Computed values

Q: What does DFT (r2SCAN) give for an Y₂Co₃Si₅(021) slab in Ibam, #72 (outermost layer Y₂Co₃Si₅, subsurface Y₂Co₃Si₅)?
A: The outer atoms move out from slab middle (Si) is 0.08 Å, the outer atoms move out from slab middle (Co) is -0.21 Å and the outer atoms move out from slab middle (Y) is -0.04 Å.

Task: estimate the DFT (r2SCAN) result for a TmCd₃(110) slab in Cmcm, #63 (outermost layer Cd, subsurface Cd and Cd).
Answer: outer atoms move out from slab middle (Cd) -0.18 Å